According to DFT-r2SCAN, Y2Cu in Pnma has an imaginary dielectric function ε2 (interband only) at 0.5 eV of 49, an imaginary dielectric function ε2 (interband only) at 0.75 eV of 30, an imaginary dielectric function ε2 (interband only) at 1 eV of 31, an imaginary dielectric function ε2 (interband only) at 1.25 eV of 25, an imaginary dielectric function ε2 (interband only) at 1.5 eV of 23 and an imaginary dielectric function ε2 (interband only) at 2 eV of 16.

At the DFT-r2SCAN level, Sc2MgCSb in #123 shows a modulus of the magnesium nuclear quadrupole coupling e²Qq/h of 22.9 MHz, a highest Mg NQR frequency of 6.86 MHz, a zz component of the C electric-field-gradient tensor in its principal axis system of 1.66 ×10²¹ V/m², a C quadrupolar asymmetry parameter ηQ of 0.00, a zz component of the Sb electric-field-gradient tensor in its principal axis system of -5.27 ×10²¹ V/m² and a Sb quadrupolar asymmetry parameter ηQ of 0.00.

According to DFT-r2SCAN, CuAuZnAl in #216 has an imaginary dielectric function ε2 (interband only) at 3 eV of 14 and an imaginary dielectric function ε2 (interband only) at 5 eV of 4.7.

According to B1WC, chalcopyrite AgAlSe2 in #122 (+2% uniaxial strain along [001]) has a lowest zone-center optical phonon frequency (negative if imaginary) of 29.76 cm^-1.

According to DFT-r2SCAN, Ba2SrMgIn2 in Pmc21 has an average Bader charge of Ba of 0.96 e, an average Bader charge of Sr of 1.27 e, an average Bader charge of Mg of 1.03 e and an average Bader charge of In of -2.11 e.

At the DFT-HSE06 level, PbS2 in #58 shows a calculated E_gap of 1.04 eV.

At the r²SCAN+rVV10 level, amorphous Hf61La39 oxynitride with 39% N (remark: a learned potential made the glass) shows a mean Born charge of Hf of 4.47 e, a mean Born charge of La of 4.25 e, a mean Born charge of N of -3.22 e and a mean Born charge of O of -2.71 e.

According to derived from r²SCAN and from AFQMC on cohesion (with the RPA's size correction), LiB2CN in Pnma has an AFQMC cohesive energy density of 0.877 eV/Å³.

According to DFT-r2SCAN, CaPt3O6 in Cmmm has a crystallographic density Dx of 10.08 g cm⁻³, a ΔE vs. competing phases of -37 meV atom⁻¹ and a cohesive energy of 4.86 eV atom⁻¹.

According to DFT-r2SCAN, SrAg4In4 in #87 has a calculated E_gap of 0.00 eV.

According to DFT-r2SCAN, K2AgCaF6 in #123 has a Curie–Weiss temperature of 292 K.

According to DFT-r2SCAN, Y2PtGa8 in #123 has a distance between the nearest platinum and gallium atoms of 2.57 Å, a closest Ga–Ga contact distance of 2.78 Å and a distance between the nearest yttrium and gallium atoms of 2.97 Å.